| crystal | symmetry | system | method | remark | work function [eV] |
|---|---|---|---|---|---|
| La2Mg5Ca | I4/mmm, no. 139 | (100)-oriented surface, 5.0 Å film | HSE06 | doubtful: the cells may differ in a second way, such as a distortion that only some of them made, so their differences needn't come from the stated change | 3.02 |
| full-Heusler GaZrNi2 | - | (100)-oriented surface, outermost layer a half-occupied layer of Ni, subsurface ZrGa | r²SCAN | - | 4.20 |
| PtAg6F12 | R-3, no. 148 | (11-20)-oriented surface, outermost layer Ag, subsurface F, F, Ag and 2 F | r²SCAN | - | 6.36 |
| Zn2AgSc4Mg | R-3m, no. 166 | (11-20)-oriented surface, 7.2 Å film | LDA | - | 3.22 |
| Co4Fe3 | - | (001) surface slab, about 10 Å thick ({100} on the underlying cubic axes), with Ni for the outermost Co | WC | - | 4.24 |
| RhZrY | Pnma, no. 62 | (001)-oriented surface | PBEsol | - | 3.03 |
| RuWGe2 | Fm-3m, no. 225 | (110)-oriented surface, 6.5 Å film | r²SCAN+D3(BJ)-ATM | - | 4.57 |
| Cd2Pd5Th | Pbam, no. 55 | (100)-oriented surface | RPBE | - | 4.04 |
| GaCo4Fe3 | R-3m, no. 166 | (01-15)-oriented surface | r²SCAN | - | 4.27 |
| ZnHf3N | Pm-3m, no. 221 | (110)-oriented surface | r²SCAN | - | 2.97 |
| Zr5Sn3N | P63/mcm | (10-11) surface, ending in half a plane of ZrSn over ZrSn and Zr | r²SCAN | - | 3.65 |
| W2VSi6 | I4/mmm, no. 139 | (107)-oriented surface | r²SCAN | - | 4.62 |
| In2Cu2PdNiZr2 | P-4m2, no. 115 | (101)-oriented surface, outermost layer a half-occupied layer of In, subsurface NiPd | r²SCAN | - | 4.52 |
| alpha-pentatantalum trisilicide | I4/mcm, no. 140 | (112)-oriented surface | r²SCAN | - | 3.88 |
| InAuY | P-62m, no. 189 | (11-21)-oriented surface, outermost layer AuIn, subsurface Y | r²SCAN | - | 4.13 |
| SnCoMn2 | Imm2, no. 44 | (001)-oriented surface, outermost layer Mn, subsurface Co | r²SCAN | - | 4.33 |
| InTe (indium monotelluride) | Fm-3m, no. 225 | (111)-oriented surface | r²SCAN+rVV10 | - | 4.12 |
| La3Mg2Au3Sn | Amm2 | (011) surface, ending in half a plane of La over La and Au | r²SCAN | - | 2.72 |
| ZrY4N5 | I4/m, no. 87 | (110)-oriented surface, outermost layer Y, subsurface N | r²SCAN | - | 1.69 |
| LaMg2Ni9 | R-3m | (10-11) surface, ending in half a plane of La over Ni | r²SCAN | - | 3.24 |
| Nb3Hf2C2N3 | C2/m, no. 12 | (100)-oriented surface, 4.6 Å film | optB88-vdW | - | 4.89 |
| Zr2Cu | I4/mmm | (110) surface, ending in Zr2Cu over Zr2Cu | r²SCAN | - | 3.84 |
| 3R-calcium digermanide | - | (11-20)-oriented surface, 9.9 Å film | LDA | - | 3.86 |
| AlAg3Mg4 | Im-3m, no. 229 | (211)-oriented surface | r²SCAN | - | 3.94 |
| Ga2Rh2Ge | P-3m1, no. 164 | (10-10)-oriented surface, 10.7 Å film | r²SCAN | - | 4.61 |
| CoPd5 | Cmmm | (010) surface, ending in 2 Pd over CoPd | r²SCAN | - | 4.90 |
| CuZrH | P4/nmm, no. 129 | (111)-oriented surface | r²SCAN | - | 3.41 |
| InBiS2 | P21/m, no. 11 | (100)-oriented surface | r²SCAN+rVV10 | - | 4.57 |
| Al6Cu7 | R-3m, no. 166 | (10-11)-oriented surface, 12.4 Å film | HSE06 | - | 4.50 |
| La5Ir4Sn10 | P4/mbm | (110) surface, ending in 2 Sn over 2 La | r²SCAN | - | 3.86 |
| Y2Rh2Zn | Immm | (010) surface, 11.6 Å film | r²SCAN+D3(BJ) | - | 3.44 |
| TiAs (titanium arsenide) | P63/mmc, no. 194 | (10-11)-oriented surface, outermost layer Ti, subsurface As | r²SCAN | - | 3.43 |